Task: estimate the r2SCAN result for tetragonal Hf4ZnGa11 (P4mm).
Answer: formation energy -0.40 eV/atom